Simulation summary

Within HSE, monoclinic Hf2NbSe6 in C2/m, #12 is found to have a theoretical band-gap energy of 0.00 eV.